DFT results

| Compound | Symmetry | Functional | Magnetic moment [μB/formula unit] |
|---|---|---|---|
| tolbachite (CuCl2) | C2/m | LDA (VWN) | 0.00 |